Computed values

crystal  symmetry  functional  result
Bi2GaTl  P4/mmm  revPBE  volume of the conventional unit cell 124.6 Å³; number of formula units Z 1
AlLa2O6Ru  Fm-3m  MACE-MPA-0 (machine-learned potential)  volume of the conventional unit cell 474.6 Å³; number of atoms in the cell 40
NbPSi  P4/nmm  PBEsol  unit cell volume 88.98 Å³; number of formula units Z 2; volume per atom 14.83 Å³
Be3C6Lu2Si3  P31m  r2SCAN  cell volume V 151.8 Å³; number of formula units Z 1
PoSe2  R-3m  r2SCAN+rVV10  conventional cell volume (hexagonal axes, Z = 6) 531.1 Å³
Hg3SeTe2  P3m1  PBE+D3(BJ)  cell volume 199.6 Å³; number of atoms in the cell 6; volume per atom 33.26 Å³
AgBiOS  P4/nmm  r2SCAN+rVV10  volume of the conventional unit cell (Z = 2) 140.5 Å³
Ni3V4  P6/mmm  LDA  volume of the conventional unit cell 80.12 Å³; number of atoms in the cell 7